Simulation summary

According to r²SCAN, BaLaZrN3 (P21/m) (at 600 K) has a cubic anharmonic force as a percentage of the harmonic force at classical thermal displacements of 20, a percent 4-phonon contribution to τ⁻¹ of heat-carrying phonons of 13 and a coherence contribution to lattice thermal conductivity in percent of 25.
According to r²SCAN+U, tavorite lithium cobalt fluorosulfate (T/K = 600) has a cubic anharmonic force as a percentage of the harmonic force at classical thermal displacements of 21, a percent 4-phonon contribution to τ⁻¹ of heat-carrying phonons of 29 and a coherence contribution to lattice thermal conductivity in percent of 33.
According to r²SCAN+rVV10, CaBi2O4 (C2/m) (T/K = 600) has a cubic anharmonic force as a percentage of the harmonic force at classical thermal displacements of 24, a percent 4-phonon contribution to τ⁻¹ of heat-carrying phonons of 17 and a coherence contribution to lattice thermal conductivity in percent of 20.
At the r²SCAN level, Pr4Si3S12 (R3c) (T/K = 300) shows a cubic anharmonic force as a percentage of the harmonic force at classical thermal displacements of 16, a percent 4-phonon contribution to τ⁻¹ of heat-carrying phonons of 22 and a coherence contribution to lattice thermal conductivity in percent of 40.
At the r²SCAN level, HfFeRhAl (F-43m) (at 300 K) shows a cubic anharmonic force as a percentage of the harmonic force at classical thermal displacements of 10, a percent 4-phonon contribution to τ⁻¹ of heat-carrying phonons of 2 and a coherence contribution to lattice thermal conductivity in percent of 0.00.
According to r²SCAN, Cu6TaNbSe8 (F-43m) (at 300 K) has a cubic anharmonic force as a percentage of the harmonic force at classical thermal displacements of 19, a percent 4-phonon contribution to τ⁻¹ of heat-carrying phonons of 9 and a coherence contribution to lattice thermal conductivity in percent of 2.
According to r²SCAN, Mg2OSe (Pmmn) (T/K = 300) has a cubic anharmonic force as a percentage of the harmonic force at classical thermal displacements of 15, a percent 4-phonon contribution to τ⁻¹ of heat-carrying phonons of 8 and a coherence contribution to lattice thermal conductivity in percent of 4.
At the r²SCAN level, AgGaSeS (Cc) (at 300 K) shows a cubic anharmonic force as a percentage of the harmonic force at classical thermal displacements of 21, a percent 4-phonon contribution to τ⁻¹ of heat-carrying phonons of 28 and a coherence contribution to lattice thermal conductivity in percent of 16.